Computed values

Within r²SCAN+rVV10, the (0001) surface of CsHgBr3 [P3121] is found to have a specific surface energy of 0.2 J/m2. Within DFT-r2SCAN, the SrRh2Ga2(100) surface [Fddd, #70] is found to have a specific surface energy of 1.3 J/m2. Within DFT-r2SCAN, the (211) surface of ZnGa2SiAs4 [I-42m] is found to have a specific surface energy of 0.8 J/m2. Within r²SCAN+rVV10, the VSCl(201) surface [C2/m, #12] is found to have a specific surface energy of 0.3 J/m2. Within HSEsol, the (110) surface of GdNbO4 [C2/c] (9.6 Å film) (remark: doubtful: it includes the strain energy of another functional's geometry) is found to have a specific surface energy of 1.2 J/m2. The (110) surface of ScNbRuRh [F-43m] (6.7 Å film) was studied in DFT-PBEsol, where its specific surface energy equals 2.0 J/m2. Within DFT-r2SCAN, the (001) surface of V4Ni12Cu3Zn [P4mm] is found to have a specific surface energy of 1.6 J/m2. The (0001) surface of beta-YAl3 [R-3m] (ending in Y over 3 Al) was studied in DFT-r2SCAN, where its specific surface energy equals 1.3 J/m2.